At the a dielectric-dependent hybrid with spin–orbit coupling level, β-Al0.75In0.25GaO3/β-Ga2O3 on β-Al0.75In0.25GaO3(010) shows a CBO (β-Ga2O3 relative to β-Al0.75In0.25GaO3) of -0.518 eV, a computed bandgap of β-Al0.75In0.25GaO3 of 5.55 eV and a computed bandgap of β-Ga2O3 of 5.05 eV.